Calculated properties

SrPt [Pnma] / r²SCAN / density of states at the Fermi level with spin-orbit coupling 0.09 per eV per atom
lanthanum silver antimonide (LaAg2Sb2) [Cmcm, #63] / r2SCAN+rVV10 / density of states at the Fermi level with spin-orbit coupling 0.31 per eV per atom
Hf-Pd-Ga compound HfPd7Ga2 [I4/mmm, #139] / r²SCAN / density of states at the Fermi level with spin-orbit coupling 0.35 per eV per atom
La-Rh-Pt compound La3RhPt8 [R-3m, #166] / r²SCAN / density of states at the Fermi level with spin-orbit coupling 0.76 per eV per atom / cohesive energy with SOC 5.78 eV atom⁻¹